Simulation summary

kesterite copper zinc silicon sulfide (#82) was studied in PET-OMAD-S (machine-learned potential), where its unit-cell volume equals 280.9 Å³ and its number of formula units Z equals 2.